DFT results

crystal, space group, case, functional, remark, result
Cu4PtNb, "F-43m, no. 216", "+3.6% biaxial strain in the (001) plane, other dimensions held", r²SCAN, -, mean nearest-neighbour distance 2.559 Å; min. Pt–1NN distance 2.818 Å; distance from Pt to its farthest first-shell neighbor 2.997 Å
KSiF5, "Imm2, no. 44", -, r²SCAN, -, per-atom electron population of the occupied K(3p) states 6.0; band center ε_3p − E_VBM of occupied K states -9.15 eV; per-atom electron population of the occupied Si(3p) states 0.6; band center ε_3p − E_VBM of occupied Si states -3.84 eV; per-atom electron population of the occupied F(2p) states 5.7; band center ε_2p − E_VBM of occupied F states -2.10 eV
AlLaBa2Te5, "Cmc21, no. 36", -, r2SCAN+rVV10, -, calculated direct-gap volume deformation potential a_V 1.65 eV; bulk modulus −V(∂P/∂V) 30.5 GPa
rock-salt ZnSe, -, hole-type charge carriers, HSE06 + spin-orbit coupling, -, "Seebeck coefficient (1e+18 cm⁻³ doping, 300 K) 47 μV/K; Seebeck coefficient (1e+19 cm⁻³ doping, 300 K) 48 μV/K; Seebeck coefficient (1e+20 cm⁻³ doping, 300 K) 62 μV/K; Seebeck coefficient (1e+21 cm⁻³ doping, 300 K) 81 μV/K"
LiAsTeO6(210) surface, "P42nm, no. 102", -, r²SCAN, may be polar, surface energy per unit area 1.22 J/m²
Cr2Nb2C3, "Cmcm, no. 63", "wavelength: 633, thickness: 10", r²SCAN, -, minimum ħω_p over polarizations 1.69 eV; intermediate-to-maximum principal plasma frequency ratio 0.83; reflectance R at λ = 633 nm 55 %; plasmonic figure of merit −ε′/ε″ at 633 nm 0.00; L* value 78; CIELAB a* 0.00
CuGaTeS, "I-42d, no. 122", random solid solution, HSE06, -, calculated band-gap energy 1.29 eV
CuLa2O4, "Cmce, no. 64", -, r²SCAN, -, net spin moment 0.00 μ_B/atom
Hf4Co3Al16, P4/mmm, -, r²SCAN, -, per-atom electron population of the occupied Hf(5d) states 3.4; band center ε_5d − E_F of occupied Hf states -3.01 eV; per-atom electron population of the occupied Co(3d) states 8.2; band center ε_3d − E_F of occupied Co states -2.22 eV; per-atom electron population of the occupied Al(3p) states 2.2; band center ε_3p − E_F of occupied Al states -4.14 eV
IrAg3Br2F6, "C2/m, no. 12", -, r²SCAN, -, V/N 17.8 Å³/atom
UNi4Sn, F-43m, -, r²SCAN, -, C_abs/V of a small sphere in water (400–700 nm) 10 μm²/μm³; C_abs/V of a small sphere in water (700–1350 nm) 4.3 μm²/μm³
ZrTl2S3, "P21/m, no. 11", -, HSE06 + spin-orbit coupling, -, undoped thermopower S at 900 K with relaxation time inversely proportional to the DOS 617 μV/K